Simulation summary

Within r2SCAN, Na$_{2}$Mg$_{2}$O$_{3}$ in P2$_{1}$/c, No. 14 is found to have a Bader partial charge averaged over Na sites of 0.85 e, a Bader partial charge averaged over Mg sites of 1.72 e and a Bader partial charge averaged over O sites of -1.71 e.

Within r2SCAN, Pt$_{7}$GaGe$_{2}$ in I4/mmm, No. 139 is found to have a C11 of 274 GPa, a C12 of 194 GPa, a C13 of 186 GPa, a C33 of 244 GPa, a C44 of 57.9 GPa and a C66 of 103 GPa.